First-principles data

DSH gives rhombohedral TlK$_{2}$AsCl$_{6}$ in R3 a calculated band gap of 3.89 eV.